First-principles data

Compound; Space group; Functional; Result
HfZrMoNi; P4mm; GGA-PBEsol; "cell volume V 67.20 Å³; number of atoms in the cell 4"
Mn3Al5; I4/mmm; r²SCAN; "cell volume V (Z = 2) 225.4 Å³; volume per atom 14.09 Å³"
ScInGa2O6; P3m1; GGA-PBEsol; cell volume V (10 atoms) 115.7 Å³
Bi12MoSb11Te36; P1; r2SCAN+rVV10; cell volume V (60 atoms) 2025 Å³
Pt4Zn3Al; I4/mmm; SevenNet-0 (machine-learned potential); cell volume V (Z = 2) 236.4 Å³
Ra2PbO4; Pbam; r²SCAN; cell volume V (Z = 2) 266.8 Å³
TcSi; P213; r²SCAN; "cell volume V 106.8 Å³; number of formula units Z 4"
LiScBr2; P63/mmc; r²SCAN; "cell volume V 165.6 Å³; number of formula units Z 2"
W3FeNi2B; Fd-3m; GGA-PBE; "cell volume V (112 atoms) 1399 Å³; volume per atom 12.49 Å³"
Ta2BeNb3; R-3m; mBEEF; "cell volume V (hexagonal axes) 295.6 Å³; number of atoms in the cell 18; volume per atom 16.42 Å³"
Cs2Ag2MnCl6; C2/m; r2SCAN+U+rVV10; cell volume V (Z = 2) 625.7 Å³
TaNbCN; R3m; HSE; cell volume V (hexagonal axes, Z = 3) 130.5 Å³
NaCeP2Se6; P21/c; r²SCAN; "cell volume V 1042 Å³; number of formula units Z 4; volume per atom 26.04 Å³"
ZrTi2N3; Immm; r²SCAN; cell volume V (Z = 2) 125.0 Å³
Ba2CuZn2; C2/m; r²SCAN; cell volume V (Z = 4) 601.0 Å³
YZnNiGe2; I-4m2; r²SCAN; cell volume V (Z = 2) 167.6 Å³
Fe10GaB3; Fm-3m; r²SCAN; "cell volume V 1204 Å³; number of atoms in the cell 112"
Au; Fm-3m; RPBE; "cell volume V 75.11 Å³; number of atoms in the cell 4"
Nb3Fe8Al; P3m1; r²SCAN; "cell volume V 160.4 Å³; number of formula units Z 1"
MgIrB4; Pbam; r²SCAN; "cell volume V 227.5 Å³; number of atoms in the cell 24"
AuSeO3; P-1; r2SCAN+rVV10; "cell volume V 152.2 Å³; number of formula units Z 2; volume per atom 15.22 Å³"
K2InBiI6; R3; HSE; cell volume V (hexagonal axes, Z = 3) 1447 Å³
FeB-type YNi; -; PET-OMat-S (machine-learned potential); "cell volume V (Z = 4) 161.3 Å³; volume per atom 20.16 Å³"
Hf3S2Se2Te2; P3m1; LDA; "cell volume V 215.0 Å³; number of atoms in the cell 9; volume per atom 23.89 Å³"